Computed values

According to r2SCAN+DMFT at 600 K with U = 7 eV and a fixed double counting, Bi2MnTi4 (I4/mcm) (u: 7.0, double counting: fixed, bands: r2scan, kelvin: 600) has a magnetic-ion character at the poorer band edge in DMFT, set to 0 if gapless or if a wide band determines the gap of 0.00 %.
At the r2SCAN+DMFT at 600 K with a fixed double counting level, CoFe4B3 (I4/mcm) (double counting: fixed, bands: r2scan, kelvin: 600) shows a magnetic-ion character at the poorer band edge in DMFT, set to 0 if gapless or if a wide band determines the gap of 0.00 %.
According to PBEsol+DMFT at 600 K with a fixed double counting, GaMn4V3 (R-3m) has a magnetic-ion character at the poorer band edge in DMFT, set to 0 if gapless or if a wide band determines the gap of 0.00 %.
At the PBEsol+DMFT at 600 K level, Co2Ge3S8 (P-4) (double counting: following, bands: pbesol, kelvin: 600) shows a magnetic-ion character at the poorer band edge in DMFT, set to 0 if gapless or if a wide band determines the gap of 27 %.
According to PBEsol+DMFT at 600 K, CoGeS3 (P4_2/mnm) (double counting: following, bands: pbesol, kelvin: 600) has a magnetic-ion character at the poorer band edge in DMFT, set to 0 if gapless or if a wide band determines the gap of 49 %.
At the PBEsol+DMFT at 600 K with a fixed double counting level, TaVS6 (P-1) (double counting: fixed, bands: pbesol, kelvin: 600) shows a magnetic-ion character at the poorer band edge in DMFT, set to 0 if gapless or if a wide band determines the gap of 0.00 %.
According to PBEsol+DMFT at 600 K with a fixed double counting, ScZrMn3Co (P63mc) has a magnetic-ion character at the poorer band edge in DMFT, set to 0 if gapless or if a wide band determines the gap of 0.00 %.
According to PBEsol+DMFT at 600 K with a fixed double counting, Ti5Co2AuC5 (Pmma) (double counting: fixed, bands: pbesol, kelvin: 600) has a magnetic-ion character at the poorer band edge in DMFT, set to 0 if gapless or if a wide band determines the gap of 0.00 %.
According to PBEsol+DMFT at 600 K with a fixed double counting, Ga2Fe3Si4 (Cmcm) has a magnetic-ion character at the poorer band edge in DMFT, set to 0 if gapless or if a wide band determines the gap of 0.00 %.
According to r2SCAN+DMFT at 600 K with a fixed double counting, Ti3Li2Sb2Te2 (P-3m1) (double counting: fixed, bands: r2scan, kelvin: 600) has a magnetic-ion character at the poorer band edge in DMFT, set to 0 if gapless or if a wide band determines the gap of 0.00 %.
At the r2SCAN+DMFT at 600 K level, Ti2Si2O7 (P21/c) shows a magnetic-ion character at the poorer band edge in DMFT, set to 0 if gapless or if a wide band determines the gap of 92 %.
At the PBEsol+DMFT at 600 K with J = 1 eV and a fixed double counting level, L12 PdFe3 (j: 1.0, double counting: fixed, bands: pbesol, kelvin: 600) shows a magnetic-ion character at the poorer band edge in DMFT, set to 0 if gapless or if a wide band determines the gap of 0.00 %.